Computed values

| crystal | symmetry | method | result |
|---|---|---|---|
| Sb₂SeTe₂ | #8 | MACE-MPA-0+D3(BJ) (machine-learned potential) | cell volume V 598.1 Å³; number of atoms in the cell 20 |
| Fr3Cs3H2F4 | C2/m | r2SCAN meta-GGA | cell volume V 711.6 Å³; number of atoms in the cell 24 |
| Rb₂Li₂PbO₄ | #12 | MACE-MPA-0 (machine-learned potential) | cell volume V 273.8 Å³; number of atoms in the cell 18 |
| ilmenite-type silver bismuthate | - | GGA-PBE | cell volume V (hexagonal axes) 460.5 Å³; number of formula units Z 6; volume per atom 15.35 Å³ |
| Bi₄O₇ | #2 | r2SCAN meta-GGA | cell volume V 343.9 Å³; number of formula units Z 2 |
| Th2Fe2Ge2N | C2/m | r2SCAN meta-GGA | cell volume V 249.6 Å³; number of atoms in the cell 14; volume per atom 17.83 Å³ |
| Ta3Mn2Ga6 | Pmmn | GGA-PBE | cell volume V (22 atoms) 338.4 Å³ |
| Cu2ScAlO4 | P2/m | SevenNet-l3i5+D3(BJ) (machine-learned potential) | cell volume V 90.50 Å³; number of formula units Z 1 |